{"compound": "Si₄C₃Ge", "space_group": "P4̄3m", "method": "r2SCAN meta-GGA", "unit cell volume [Å³]": 101.2, "number of atoms in the cell": 8}
{"compound": "La₂ZnO₂Te₂", "space_group": "P4₂/nmc", "method": "r2SCAN meta-GGA", "cell volume [Å³]": 331.5, "number of atoms in the cell": 14}
{"compound": "ordered In₀.₅Ga₀.₂₅Al₀.₂₅Sb₀.₃₇₅As₀.₆₂₅", "space_group": "Cm", "method": "DFT (PBE)", "cell volume [Å³]": 926.6, "number of atoms in the cell": 32}
{"compound": "CuGaTi₂O₆", "space_group": "C2/m", "method": "r2SCAN meta-GGA", "unit cell volume [Å³]": 253.2, "number of atoms in the cell": 20, "volume per atom [Å³]": 12.66}
{"compound": "Hg₃ZnTe₄", "space_group": "Pm", "method": "r2SCAN meta-GGA", "cell volume V [Å³]": 269.4, "number of formula units Z": 1}
{"compound": "LiO (lithium peroxide)", "space_group": "Cmce", "method": "r2SCAN meta-GGA", "cell volume V [Å³]": 135.9, "number of atoms in the cell": 16}
{"compound": "LaInTe2", "space_group": "R3m", "method": "HSE06 hybrid DFT", "unit cell volume (hexagonal axes) [Å³]": 457.3, "number of formula units Z": 3, "volume per atom [Å³]": 38.11}
{"compound": "ZnTi₃N₂", "space_group": "P6₃/mmc", "method": "r2SCAN meta-GGA", "cell volume [Å³]": 142.3, "number of atoms in the cell": 12}